DFT results

Ga2Se2Te [I41md], +1.5% biaxial strain in the (001) plane | SOGGA | mean electron mass 0.35 m_e
SrTaO2N [#20] | DFT (r2SCAN) | mean electron mass 0.55 m_e
K2MnSnI6 [#148] | r²SCAN+U+rVV10 | mean electron mass 0.64 m_e
Ag2HgSiTe4 [Pmn21] | TASK | mean electron mass 0.11 m_e
KRhSe2 [#166], -1% [0001] uniaxial strain | hybrid DFT (HSE06) | mean electron mass 0.32 m_e
C2H6IN [#61] | r²SCAN+D3(BJ)-ATM | mean electron mass 2.40 m_e
TiSn2SSe5 [#156], lattice fixed to that of HfSn2SSe5 | SCAN | mean electron mass 0.44 m_e
ZrTiPt2Si2 [P-4m2] | DFT (r2SCAN) | mean electron mass 0.55 m_e
AuCuAl2O4 [#187] | DFT (r2SCAN) | mean electron mass 0.73 m_e
CaCu2Te2 [P-3m1] | HSE12s | mean electron mass 0.38 m_e
PtRu2O6 [#164] | DFT (r2SCAN) | mean electron mass 1.70 m_e
Be4TeO7 [F-43m] | DFT (r2SCAN) | mean electron mass 0.35 m_e
FeZrSbO6 [#149] | r²SCAN+U | mean electron mass 4.20 m_e
Ba3Sr3SSe3Te2 [Cm] | vdW-DF-C09 (remark: doubtful) | mean electron mass 0.37 m_e
SrLuCuSeS2 [#63] | DFT (r2SCAN) | mean electron mass 0.64 m_e
K2Na2Gd4Nb2O13 [C2/c] | DFT (r2SCAN) | mean electron mass 24.00 m_e
KPb2CeBr8 [#10] | r²SCAN+U | mean electron mass 25.00 m_e
Cs2KSr2Cl7 [#139] | r²SCAN+rVV10 | mean electron mass 0.46 m_e
Sr2HFCl2 [#115] | TPSS | mean electron mass 0.52 m_e
CuNb2O6 [#5] | DFT (r2SCAN) | mean electron mass 9.50 m_e
HfP2O6F2 [#164] | r²SCAN+rVV10 | mean electron mass 1.00 m_e
PbCdSSe [R3m] | DFT-PBEsol | mean electron mass 0.21 m_e
Cs2Th(PO4)2 [#141] | DFT (r2SCAN) | mean electron mass 0.63 m_e
Y3Ta2N5O2 [#139], lattice fixed to that of La3Ta2N5O2 | EV93 | mean electron mass 0.18 m_e